Calculated properties

Crystal, Space group, Theory, Result
Rb2Ac2PaS6, C2/m, r2SCAN+rVV10, distance to the next valence band of its spin 2.21 eV; distance to the valence top of the other spin 2.26 eV
monoclinic K3Yb(SO4)3, Cc, r2SCAN, distance to the next valence band of its spin 0.00 eV; distance to the valence top of the other spin 0.08 eV
monoclinic K2CrHf2S6, C2/m, r2SCAN, distance to the next valence band of its spin 1.12 eV